crystal	space group	functional	remark	result	lab value
Tl2PmTbS4	P2/m	r²SCAN+rVV10	4f levels left out	ΔE_hull 2 meV per atom; calculated density 6.57 g cm⁻³; formation energy with SOC -1.677 eV/atom	-
Cs2CoPd2S4	Fmmm	r²SCAN+rVV10	-	ΔE_hull 19 meV per atom; cohesion energy 3.95 eV/atom; calculated density 4.83 g cm⁻³	-
Nb2SiS10	P21212	r²SCAN+rVV10	-	ΔE_hull 27 meV per atom; cohesion energy 4.52 eV/atom; calculated density 2.77 g cm⁻³	-
AuCr2HS4	P-6m2	r²SCAN	-	ΔE_hull 26 meV per atom; cohesion energy 3.79 eV/atom; calculated density 5.08 g cm⁻³; formation energy with SOC -0.713 eV/atom	-
FeGa2S4	I-4	r²SCAN	-	ΔE_hull 9 meV per atom; cohesion energy 3.91 eV/atom; calculated density 3.62 g cm⁻³	-
ordered K0.25Na0.5Li0.25Br	Cmcm	r²SCAN+rVV10	-	ΔE_hull 17 meV per atom; cohesion energy 3.15 eV/atom; calculated density 3.13 g cm⁻³	-
Be2CoCl6	C2/c	r²SCAN+U	-	ΔE_hull 32 meV per atom; calculated density 2.33 g cm⁻³	-
GdYF6	P-6	r²SCAN	-	ΔE_hull 21 meV per atom; cohesion energy 6.11 eV/atom; calculated density 5.44 g cm⁻³	-
RbAuPuS3	Cmcm	r²SCAN+rVV10	-	ΔE_hull 0.0 meV per atom; cohesion energy 4.30 eV/atom; calculated density 6.77 g cm⁻³; formation energy with SOC -1.374 eV/atom	-
CuCoV2O7	P1	r²SCAN+U	-	ΔE_hull 29 meV per atom; calculated density 4.26 g cm⁻³	-
RaC2O4·H2O	C2/m	r²SCAN	-	ΔE_hull 44 meV per atom; cohesion energy 5.22 eV/atom; calculated density 4.42 g cm⁻³; formation energy with SOC -1.666 eV/atom	-
NaMn2Mo2O10H3	C2/m	r²SCAN+U	-	ΔE_hull 0.0 meV per atom; calculated density 3.79 g cm⁻³	-
CaBeAsF	P4/nmm	r²SCAN	-	ΔE_hull 0.0 meV per atom; cohesion energy 4.49 eV/atom; calculated density 3.83 g cm⁻³	-
KMgInCl6	P-31c	r²SCAN+rVV10	-	ΔE_hull 0.0 meV per atom; cohesion energy 3.40 eV/atom; calculated density 2.63 g cm⁻³	-
2H-CuInO2	P63/mmc	r²SCAN	-	ΔE_hull 21 meV per atom; cohesion energy 4.32 eV/atom; calculated density 6.39 g cm⁻³	-
C8H5BrN2S	P-1	r²SCAN+rVV10	-	ΔE_hull 333 meV per atom; cohesion energy 5.06 eV/atom; calculated density 2.03 g cm⁻³	-
Rb2KCeF6	P21/c	r²SCAN+U	-	ΔE_hull 24 meV per atom; calculated density 3.68 g cm⁻³	-
alpha-cristobalite SiO2	P41212	r²SCAN	-	ΔE_hull 7 meV per atom; cohesion energy 6.46 eV/atom; calculated density 2.32 g cm⁻³	cohesive energy 6.377 eV per atom (α-cristobalite, 0 K), density 2.3 g/cm³ (cristobalite, listed as specific gravity)
Ra3Ge2B6O16	P-1	r²SCAN	-	ΔE_hull 0.0 meV per atom; cohesion energy 6.16 eV/atom; calculated density 5.67 g cm⁻³; formation energy with SOC -2.651 eV/atom	-
K3Li2VF8	P-3m1	r²SCAN+U	-	ΔE_hull 71 meV per atom; calculated density 2.75 g cm⁻³	-
Cs3Zr2Cl9	P63/mmc	r²SCAN+rVV10	-	ΔE_hull 7 meV per atom; cohesion energy 4.18 eV/atom; calculated density 3.58 g cm⁻³	-
Ca3ThZr2N6	C2/m	r²SCAN	-	ΔE_hull 43 meV per atom; cohesion energy 6.04 eV/atom; calculated density 5.93 g cm⁻³; formation energy with SOC -1.684 eV/atom	-
Li2LaPuF8	I-4	r²SCAN	-	ΔE_hull 46 meV per atom; cohesion energy 5.36 eV/atom; calculated density 5.65 g cm⁻³; formation energy with SOC -3.887 eV/atom	-
Am(BF4)2	C2/m	r²SCAN	-	ΔE_hull 0.0 meV per atom; cohesion energy 5.30 eV/atom; calculated density 5.33 g cm⁻³; formation energy with SOC -3.301 eV/atom	-
MoSe3SBr	P-1	r²SCAN+rVV10	-	ΔE_hull 22 meV per atom; cohesion energy 3.58 eV/atom; calculated density 4.97 g cm⁻³	-
NaTlBaCl6	P312	r²SCAN+rVV10	-	ΔE_hull 43 meV per atom; cohesion energy 3.37 eV/atom; calculated density 3.56 g cm⁻³; formation energy with SOC -1.852 eV/atom	-
CsNa2WBr8	P-1	r²SCAN+U+rVV10	-	ΔE_hull 111 meV per atom; calculated density 4.01 g cm⁻³	-
LiSr2PuSe4	P2/m	r²SCAN+rVV10	-	ΔE_hull 54 meV per atom; cohesion energy 4.51 eV/atom; calculated density 5.62 g cm⁻³; formation energy with SOC -2.000 eV/atom	-
C7H5Cl2N3	P-1	r²SCAN+rVV10	-	ΔE_hull 388 meV per atom; cohesion energy 4.81 eV/atom; calculated density 1.71 g cm⁻³	-
Pb4LaSb3O13	R3m	r²SCAN	-	ΔE_hull 3 meV per atom; cohesion energy 4.61 eV/atom; calculated density 8.07 g cm⁻³; formation energy with SOC -1.702 eV/atom	-
Na3AgS2	Ibam	r²SCAN	-	ΔE_hull 0.0 meV per atom; cohesion energy 3.03 eV/atom; calculated density 2.89 g cm⁻³	-
Ba4LaIr3O12	C2/m	r²SCAN	-	ΔE_hull 0.0 meV per atom; cohesion energy 5.57 eV/atom; calculated density 7.89 g cm⁻³; formation energy with SOC -2.205 eV/atom	-